| Formula | Space group | Method | Result |
|---|---|---|---|
| Sc6WBi2 | P-62m | r2SCAN meta-GGA | ε_2^inter(0.5 eV) 41; ε_2^inter(0.75 eV) 30; ε_2^inter(1 eV) 20; ε_2^inter(1.25 eV) 23; ε_2^inter(1.5 eV) 24; ε_2^inter(2 eV) 18 |
| CuInLa4 | C2/c, #15 | r2SCAN meta-GGA | ε_2^inter(3 eV) 7.4; ε_2^inter(5 eV) 5.1 |
| B4Fe5Y2 | Fmmm, #69 | r2SCAN meta-GGA | ε_2^inter(0.5 eV) 36; ε_2^inter(0.75 eV) 37; ε_2^inter(1 eV) 31; ε_2^inter(1.25 eV) 26; ε_2^inter(1.5 eV) 22; ε_2^inter(2 eV) 16 |
| Fe3Rh2 | P4/mmm, #123 | r2SCAN meta-GGA | ε_2^inter(0.5 eV) 42; ε_2^inter(0.75 eV) 36; ε_2^inter(1 eV) 32; ε_2^inter(1.25 eV) 25; ε_2^inter(1.5 eV) 22; ε_2^inter(2 eV) 28 |
| Mo4Sc3 | I4/mmm, #139 | r2SCAN meta-GGA | ε_2^inter(0.5 eV) 46; ε_2^inter(0.75 eV) 32; ε_2^inter(1 eV) 37; ε_2^inter(1.25 eV) 33; ε_2^inter(1.5 eV) 31; ε_2^inter(2 eV) 25 |
| YNiRhGe2 | P4/nmm | r2SCAN meta-GGA | ε_2^inter(0.5 eV) 64; ε_2^inter(0.75 eV) 50; ε_2^inter(1 eV) 31; ε_2^inter(1.25 eV) 25; ε_2^inter(1.5 eV) 22; ε_2^inter(2 eV) 14 |
| V4Zn | I4/mmm | r2SCAN meta-GGA | ε_2^inter(3 eV) 21; ε_2^inter(5 eV) 7.3 |
| Al2Rh3Ta | P4/mmm, #123 | r2SCAN meta-GGA | ε_2^inter(0.5 eV) 19; ε_2^inter(0.75 eV) 19; ε_2^inter(1 eV) 20; ε_2^inter(1.25 eV) 23; ε_2^inter(1.5 eV) 26; ε_2^inter(2 eV) 20 |
| PtRh9W2 | P4/mmm, #123 | r2SCAN meta-GGA | ε_2^inter(3 eV) 26; ε_2^inter(5 eV) 6.9 |
| SrTeSe2 | Pm | r2SCAN+rVV10 | ε_2^inter(0.5 eV) 11; ε_2^inter(0.75 eV) 20; ε_2^inter(1 eV) 5.6; ε_2^inter(1.25 eV) 2.6; ε_2^inter(1.5 eV) 2.3; ε_2^inter(2 eV) 3.9 |
| CaLa4Sn15 | P4/mmm, #123 | r2SCAN meta-GGA | ε_2^inter(3 eV) 11; ε_2^inter(5 eV) 6.0 |
| Mn2ScSn2 | I4/mmm, #139 | r2SCAN meta-GGA | ε_2^inter(0.5 eV) 38; ε_2^inter(0.75 eV) 38; ε_2^inter(1 eV) 28; ε_2^inter(1.25 eV) 22; ε_2^inter(1.5 eV) 22; ε_2^inter(2 eV) 16 |
| Ba2GaPPd6 | R-3m, #166 | r2SCAN meta-GGA | ε_2^inter(0.5 eV) 30; ε_2^inter(0.75 eV) 39; ε_2^inter(1 eV) 34; ε_2^inter(1.25 eV) 26; ε_2^inter(1.5 eV) 19; ε_2^inter(2 eV) 15 |
| La2LuSe3 | P-3m1 | r2SCAN+rVV10 | ε_2^inter(3 eV) 1.7; ε_2^inter(5 eV) 6.9 |
| V9Mn2 | C2/m | r2SCAN meta-GGA | ε_2^inter(0.5 eV) 89; ε_2^inter(0.75 eV) 46; ε_2^inter(1 eV) 37; ε_2^inter(1.25 eV) 33; ε_2^inter(1.5 eV) 31; ε_2^inter(2 eV) 30 |
| LaPdRhSn | P-6m2, #187 | r2SCAN meta-GGA | ε_2^inter(0.5 eV) 82; ε_2^inter(0.75 eV) 24; ε_2^inter(1 eV) 15; ε_2^inter(1.25 eV) 12; ε_2^inter(1.5 eV) 11; ε_2^inter(2 eV) 14 |
| CoTa2V3 | R-3m, #166 | r2SCAN meta-GGA | ε_2^inter(3 eV) 18; ε_2^inter(5 eV) 13 |
| AgAuLa | P-6m2, #187 | r2SCAN meta-GGA | ε_2^inter(3 eV) 4.1; ε_2^inter(5 eV) 6.0 |
| Y3CSb | Cmmm | r2SCAN meta-GGA | ε_2^inter(3 eV) 11; ε_2^inter(5 eV) 9.5 |
| YSc2Al | P4/mmm | r2SCAN meta-GGA | ε_2^inter(3 eV) 8.8; ε_2^inter(5 eV) 6.2 |
| La2ScPd4Sn3 | P-4m2 | r2SCAN meta-GGA | ε_2^inter(0.5 eV) 62; ε_2^inter(0.75 eV) 49; ε_2^inter(1 eV) 27; ε_2^inter(1.25 eV) 24; ε_2^inter(1.5 eV) 19; ε_2^inter(2 eV) 12 |
| LaS3Sn | Pnma, #62 | r2SCAN meta-GGA | ε_2^inter(3 eV) 6.9; ε_2^inter(5 eV) 13 |
| Ni2IrSb6 | P-31m | r2SCAN meta-GGA | ε_2^inter(3 eV) 21; ε_2^inter(5 eV) 7.4 |
| Al2GaV | I-4m2, #119 | r2SCAN meta-GGA | ε_2^inter(0.5 eV) 16; ε_2^inter(0.75 eV) 15; ε_2^inter(1 eV) 15; ε_2^inter(1.25 eV) 16; ε_2^inter(1.5 eV) 25; ε_2^inter(2 eV) 21 |